* ZnCuSr in No. 187: DFT-r2SCAN V/N 23.6 A^3/atom
* zinc-blende CdTe in F-43m, +3% shear strain between [001] and [110]: Stillinger-Weber (force field) energy relative to the unstrained structure 1.714 meV/atom, σ_shear 0.531 GPa
* Ga4CuCa5 in No. 123: DFT-r2SCAN D(EF) 0.47 per eV per atom
* Sn5Ni5Ta4 in No. 82: DFT-HSE06 calculated Eg 0.61 eV
* ZnRb3H5 in No. 140, hole-type charge carriers: HSE06 with spin–orbit coupling Seebeck coefficient at 900 K and a carrier concentration of 1e+18 cm⁻³ 656 μV/K, Seebeck coefficient at 900 K and a carrier concentration of 1e+19 cm⁻³ 458 μV/K, Seebeck coefficient at 900 K and a carrier concentration of 1e+20 cm⁻³ 265 μV/K, Seebeck coefficient at 900 K and a carrier concentration of 1e+21 cm⁻³ 97 μV/K
* NiBa2B2O6 in No. 12: SevenNet-l3i5 (machine-learned potential) V/N 13.1 A^3/atom
* GaIr2Mn in No. 123: DFT-PBEsol lowest zone-centre optic mode frequency (negative when imaginary) 98.12 cm-1
* CuLaSrTe2Se in No. 63: r2SCAN+rVV10 second-order elastic constant C11 84.9 GPa, second-order elastic constant C12 32.8 GPa, second-order elastic constant C13 22.9 GPa, second-order elastic constant C22 68.6 GPa, second-order elastic constant C23 32.2 GPa, second-order elastic constant C33 85.3 GPa
* Ti2Ir3Zn2 in C2/m: DFT-r2SCAN unscreened Drude ħω_p 3.62 eV, unscreened plasma energy (minimum over polarisation directions) 3.41 eV, position of the lowest plasmon resonance 12.96 eV, solar absorptance at zero transmittance 47 %, visible light transmittance of a 10 nm film 19 %, width of the hyperbolic region 0.00 eV
* PtAsS in No. 29: DFT-r2SCAN ρλ along the worst axis 32.3 ×10⁻¹⁶ Ω m²
* InSn in P4/mmm, at 4 GPa: PBEsol+D3(BJ)-ATM lowest zone-centre optic mode frequency (negative when imaginary) 35.28 cm-1
* MgTl2SiSe4 in I-42m: AM05 calculated Eg 0.66 eV